First-principles data

Task: estimate the r²SCAN result for BaSr2Y6O12 (P-6) (at T = 300 K).
Answer: cubic forces at classical thermal displacements percent of harmonic 16, four phonon percent of heat carrying phonons scattering 8 and tunnelling percent of conductivity 19

Q: What does HSE06 + SOC give for K2Mg5Sn3 (I4/mmm)?
A: The undoped Seebeck coefficient (300 K) is 18 μV/K, the undoped Seebeck coefficient (600 K) is -22 μV/K and the undoped Seebeck coefficient (900 K) is -45 μV/K.

Task: estimate the r2SCAN+rVV10 result for Ge3SeS2 (P2_1/m).
Answer: bulk over shear modulus 1.46, longitudinal sound speed 3.55 km/s, transverse sound speed 2.13 km/s, mean sound speed 2.35 km/s, Debye temperature 251 K and minimum lattice thermal conductivity 0.56 W/(m K)

Task: estimate the r²SCAN result for RbIn4(103) surface (I4/mmm).
Answer: surface energy 0.51 J/m2

Task: estimate the HSE06 + SOC result for electrons in the conduction band of BaZnOS (Cmcm).
Answer: highest power factor over relaxation time (with a coefficient of at least 100 microvolt per K, 600 K) 11 ×10¹⁰ W/(m K² s)

Task: estimate the r2SCAN+DMFT at 600 K, paramagnetic result for Mo4N3 (P6_3/mmc) (double counting: following, bands: r2scan, kelvin: 600).
Answer: paramagnet's gap by DMFT 0.0 eV, mass enhancement by DMFT 1.10, electronic heat capacity coefficient γ by DMFT, per formula unit 8.2 mJ/(mol K²), lasting local moment by DMFT 0.09 μB and instantaneous local moment by DMFT 1.696 μB

Task: estimate the GGA-PBEsol result for BaAg4Cd(10-12) surface (P6/mmm).
Answer: work function 3.48 eV

Q: What does DFT-LDA give for SnBr2I2 (C2/c) (at 3 GPa)?
A: The volume is 31.5 Å³/atom.

Task: estimate the r²SCAN result for IrSb (P63/mmc).
Answer: electrons per atom (filled shells, Ir 5d) 8.2, band centre from the Fermi level (filled shells, Ir 5d) -3.11 eV, electrons per atom (filled shells, Sb 5s) 1.6, band centre from the Fermi level (filled shells, Sb 5s) -10.46 eV, electrons per atom (filled shells, Sb 5p) 3.2 and band centre from the Fermi level (filled shells, Sb 5p) -4.61 eV

Q: What does r²SCAN give for La5ScMg4 (P4/mmm)?
A: The volume is 31.6 Å³/atom.

Q: What does SOGGA11 give for Na3WO3F3 (R3) (+2.4% uniaxial strain along [0001], other dimensions held)?
A: The mean electronic relative permittivity is 2.238, the long-wavelength refractive index (mean over directions) is 1.496 and the birefringence (extraordinary less ordinary index) is -0.070.

Task: estimate the r²SCAN result for TaPd5Cu2 (I4/mmm).
Answer: highest phonon frequency 241 cm-1, mean phonon frequency 148 cm-1, Debye temperature of the mean phonon frequency 284 K, widest phonon gap 0 cm-1, zero point energy 27.5 meV/atom and isochoric specific heat at 298 K 0.227 J/(g K)

Task: estimate the r²SCAN result for BaAg2In9 (P6/mmm).
Answer: volume 27.3 Å³/atom

Task: estimate the r²SCAN result for RbUTaO6 (Imma).
Answer: mean Bader charge (Rb) 0.93 e, mean Bader charge (U) 3.05 e, mean Bader charge (Ta) 3.07 e and mean Bader charge (O) -1.17 e

Task: estimate the r²SCAN result for Sn in place of Si at the interface of NiSi2(111) on Si(111), type B (1.95×10¹⁴ per cm²) (remark: an idealized interface; this method failed its lab check).
Answer: segregation energy (from the interior of Si) -0.26 eV, segregation energy (from the interior of NiSi2) -0.83 eV, partition energy (inside NiSi2 less inside Si) 0.57 eV and shift of the electron barrier (doped less clean) -0.10 eV

Q: What does r²SCAN give for titanite-type CaSi2O5 (C2/c) (at 600 K)?
A: The cubic forces at classical thermal displacements percent of harmonic is 17, the four phonon percent of heat carrying phonons scattering is 8 and the tunnelling percent of conductivity is 17.

Task: estimate the r²SCAN result for BaO3 (Aea2).
Answer: net magnetic moment 0.00 μB/atom

Q: What does r2SCAN+U give for LiCuF3 (Cc)?
A: The quadrupole coupling size (Cu) is 124 MHz and the highest NQR line (Cu) is 65.3 MHz.

Task: estimate the DFT-LDA result for AgBSe2 (I-42d).
Answer: mean electron effective mass 0.21 m_e

Task: estimate the r²SCAN result for ScNiGe (Pnma).
Answer: rms displacement along one axis at 0 K (Sc) 0.045 Å, rms displacement along one axis at 0 K (Ni) 0.044 Å and rms displacement along one axis at 0 K (Ge) 0.039 Å

Q: What does r²SCAN give for MgRuSi4 (I4/mcm)?
A: The reflectance (450 nm) is 50 %, the reflectance (550 nm) is 51 %, the reflectance (633 nm) is 52 % and the reflectance (650 nm) is 52 %.

Task: estimate the r2SCAN + SOC result for Co3FeS8 (R-3).
Answer: orbital moments (spins along c, Fe) -0.001 μB

Task: estimate the r2SCAN+U result for LaBiZnFeO6 (Pc).
Answer: field gradient Vzz (Fe) -3.19 ×10²¹ V/m² and field gradient's asymmetry (Fe) 0.58

Task: estimate the r²SCAN result for KLaP2S6 (P21/c) (at 600 K).
Answer: lattice thermal conductivity (a) 0.36 W/(m K), lattice thermal conductivity (b) 0.75 W/(m K) and lattice thermal conductivity (c) 0.89 W/(m K)

Q: What does r2SCAN+U give for Na5CeO4 (C2/m)?
A: The daylight through a 10 nm film is 84 %, the width of hyperbolic range is 1.07 eV and the mean interband ε2 from 800 to 2500 nm is 1.2.

Task: estimate the r²SCAN result for the 155Gd Mössbauer spectrum of Gd (Cmme).
Answer: isomer shift against a source in SmPd3 (Gd) 0.07 mm/s, quadrupole coupling (Gd) 2.42 mm/s, field gradient Vzz (Gd) 5.49 ×10²¹ V/m² and field gradient's asymmetry (Gd) 0.83

Task: estimate the r2SCAN+rVV10 result for Mg2Ag4Ga2OF13 (Pm) (distant pair) (remark: doubtful: the reference from which the result counts may be unsound).
Answer: interaction energy of the pair (negative for attraction) 0.911 eV

Task: estimate the GGA-PBEsol result for ordered Ba0.5Ca0.5HfO3 (Fm-3m) (lattice fixed to that of BaSrHf2O6).
Answer: mean electron effective mass 0.49 m_e

Q: What does HSE give for Li2GeO3 (Cmc21)?
A: The net magnetic moment is 0.00 μB/atom.

Q: What does r²SCAN give for Ca(BF4)F (C2/c) (remark: elastically unstable)?
A: The density is 2.27 g/cm³.

Q: What does r²SCAN give for La3Zn2Al9 (Immm)?
A: The colour CIELAB (L*) is 83, the colour CIELAB (a*) is 1, the colour CIELAB (b*) is -1 and the colour CIELAB (C*) is 1.

Task: estimate the r2SCAN+rVV10 with HSE06 band edges result for O on Sb's site in BaMg2Sb2 (P-3m1).
Answer: emission width at 300 K (hole capture at charge 0) 0.31 eV